First-principles data

When Sc2Ta3C4 (C2/m) is calculated with r2SCAN meta-GGA, the mean atoms-in-molecules (AIM) charge on Sc is 1.58 e, the mean atoms-in-molecules (AIM) charge on Ta is 1.65 e and the mean atoms-in-molecules (AIM) charge on C is -2.02 e. When the zirconium indium nitride Zr<sub>2</sub>InN (P6<sub>3</sub>/mmc) (at a temperature of 600 K) is calculated with r2SCAN meta-GGA, the median mean free path of heat-carrying phonons is 12 nm, the thermal-conductivity-weighted median phonon group velocity is 2.3 km/s and the median heat-carrier lifetime is 5.2 ps.